Computed values

When In₂Pd₃SnY₃ in Amm2 is calculated with r2SCAN, the ⟨q_Bader⟩(Y) is 1.69 e, the ⟨q_Bader⟩(Pd) is -1.39 e, the ⟨q_Bader⟩(In) is -0.26 e and the ⟨q_Bader⟩(Sn) is -0.36 e. When Hg2Sb3I in C2/c is calculated with r²SCAN+rVV10, the ⟨q_Bader⟩(Hg) is 0.03 e, the ⟨q_Bader⟩(Sb) is 0.15 e and the ⟨q_Bader⟩(I) is -0.52 e.